Simulation summary

## ordered GaP0.25As0.75 in No. 38
PET-OMAD-S+D3(BJ) (machine-learned potential) results
cell volume (16 atoms): 341.8 Å³
volume per atom: 21.36 Å³

## lead tin oxide (PbSnO3) in No. 87
SevenNet-l3i5 (machine-learned potential) results
unit cell volume: 717.4 Å³
number of atoms in the cell: 40

## Ta5Ge3B in P63/mcm
DFT-PBE results
cell volume (Z = 2): 277.4 Å³

## barium ruthenium cobalt oxide (Ba2RuCoO6) in No. 225
MACE-MPA-0 (machine-learned potential) results
cell volume V: 540.3 Å³
number of atoms in the cell: 40